Computed values

When Sc2PtSi (P21/m) is calculated with r2SCAN, the reflectance at a wavelength of 450 nm is 43 %, the reflectance at a wavelength of 550 nm is 52 %, the reflectance at a wavelength of 633 nm is 55 % and the reflectance at a wavelength of 650 nm is 56 %.
We ran r2SCAN on IrSi/Si(111), with interfacial Sn and found that its interface energy per unit area is 0.93 J/m².